DFT results

## Re₂O₅(SO₄)₂ (space group Pba2, orthorhombic)
r2SCAN and r2SCAN+rVV10 results
remark: signs depend on the cell's orientation
linear electro-optic coefficient r51: -8.62 pm/V
linear electro-optic coefficient r42: -8.23 pm/V
linear electro-optic coefficient r23: -2.51 pm/V
linear electro-optic coefficient r13: -1.86 pm/V
linear electro-optic coefficient r33: 1.83 pm/V

## Al₄C₂SeS (space group I4̄, tetragonal), Mg at the Al position (Mg_Al)
r2SCAN with HSE06 band edges results
(1-/0) thermodynamic transition level above the valence band edge: 0.98 eV
(1-/0) thermodynamic transition level below the conduction band edge: 1.31 eV

## Sn₂ZrF₈ (space group C2/m, monoclinic), +1.2% (001) biaxial strain
HSE06+BSE results
lowest direct exciton binding energy: 0.956 eV
EX (lowest bright state): 4.332 eV
n at 589 nm including e–h interaction: 1.892

## lithium magnesium alanate (space group P2₁/c, monoclinic)
r2SCAN results
highest polar LO phonon frequency: 2024 cm-1

## ZrCuAs2 (space group I4/mmm)
r2SCAN results
imaginary part of the interband dielectric function at 0.5 eV: 49
imaginary part of the interband dielectric function at 0.75 eV: 56
imaginary part of the interband dielectric function at 1 eV: 41
imaginary part of the interband dielectric function at 1.25 eV: 31
imaginary part of the interband dielectric function at 1.5 eV: 22
imaginary part of the interband dielectric function at 2 eV: 21

## AgMgO₂ (space group Cmmm, orthorhombic), (010) facet, O-terminated, with 2 Ag beneath
r2SCAN results
workfunction: 6.02 eV

## Mg₅Zn₃ (space group P6₃/mcm, hexagonal)
r2SCAN results
reflectivity at 450 nm: 87 %
reflectivity at 550 nm: 87 %
reflectivity at 633 nm: 86 %
reflectivity at 650 nm: 86 %

## Ba2TeSe (space group R-3m), (10-11) surface, ending in half a plane of Te over Ba, from the bulk band edges
HSE06 results
surface electron affinity: 2.92 eV

## La₄Sn₂Bi (space group I4̄2d, tetragonal)
r2SCAN results
single-crystal elastic constant C11: 93.7 GPa
single-crystal elastic constant C12: 28.5 GPa
single-crystal elastic constant C13: 27.8 GPa
single-crystal elastic constant C33: 94.1 GPa
single-crystal elastic constant C44: 22.1 GPa
single-crystal elastic constant C66: 22.6 GPa

## Cu₂C₂N₂SeO (space group P3m1, trigonal)
HSE06 results
calculated electronic band gap: 0.81 eV

## Th6Mn23-type Zr₆Fe₂₃ (space group Fm3̄m, cubic)
r2SCAN results
net magnetization: 1.74 Bohr magnetons per atom

## Sr2Cu2ZrS5 (space group C2/m)
HSE06 results
calculated electronic band gap: 0.91 eV